Simulation summary

| Formula | Symmetry | Case | Functional | Remark | Result |
|---|---|---|---|---|---|
| Fe2CoNi5 | #47 | - | MEAM (force field) | - | lowest q = 0 optical phonon frequency ν_opt (minus sign if imaginary) 148.5 1/cm |
| KMgSbCl6 | #149 | - | GGA-PBEsol | - | lowest q = 0 optical phonon frequency ν_opt (minus sign if imaginary) 32.15 1/cm; relative permittivity εr (electronic contribution, averaged over directions) 3.145; static refractive index n(0) averaged over directions 1.774; optical birefringence (extraordinary minus ordinary) -0.168 |
| Pd7Cd | #225 | - | GFN1-xTB (tight binding) | - | lowest q = 0 optical phonon frequency ν_opt (minus sign if imaginary) 67.89 1/cm |
| Ga7P6As | #160 | - | PET-MAD-S 1.6 (machine-learned potential) | - | lowest q = 0 optical phonon frequency ν_opt (minus sign if imaginary) 41.54 1/cm; directionally averaged lattice thermal conductivity κL at 300 K 44.30 W m⁻¹ K⁻¹; basal-plane (⊥ c) lattice thermal conductivity at T = 300 K 49.08 W m⁻¹ K⁻¹; c-axis component of the lattice thermal conductivity tensor at 300 K 34.75 W m⁻¹ K⁻¹; average lattice thermal conductivity of the isotopically pure crystal at 300 K 46.40 W m⁻¹ K⁻¹ |
| Zn5Se2Te3 | I-4m2 | - | GGA-PBEsol | - | lowest q = 0 optical phonon frequency ν_opt (minus sign if imaginary) 43.23 1/cm |
| Cs3KLi2P2 | #6 | - | GGA-PBEsol | - | lowest q = 0 optical phonon frequency ν_opt (minus sign if imaginary) 39.75 1/cm |
| Rb2TlGaSe6 | #8 | - | GGA-PBEsol | doubtful: differences from other cells or methods may come from unequal k-meshes, smearings or other settings | lowest q = 0 optical phonon frequency ν_opt (minus sign if imaginary) -85.22 1/cm |
| VS2IBr | P-1 | on the lattice of NbS2IBr | MACE-MPA-0+D3(BJ) (machine-learned potential) | - | lowest q = 0 optical phonon frequency ν_opt (minus sign if imaginary) 50.85 1/cm |
| B19 TiAu | Pmma | -1% biaxial strain in the (100) plane | r²SCAN | - | lowest q = 0 optical phonon frequency ν_opt (minus sign if imaginary) 75.73 1/cm |
| Ta4MoC4 | I4/m | - | PET-MAD-S 1.6 (machine-learned potential) | - | lowest q = 0 optical phonon frequency ν_opt (minus sign if imaginary) 78.32 1/cm |
| Sn3H12GaN | R3m | - | r2SCAN+D3(BJ) | doubtful: two programs disagree under rVV10 | lowest q = 0 optical phonon frequency ν_opt (minus sign if imaginary) -73.73 1/cm |
| Zr2Ti2Ge3 | #12 | - | PET-OMat-S (machine-learned potential) | - | lowest q = 0 optical phonon frequency ν_opt (minus sign if imaginary) 83.45 1/cm |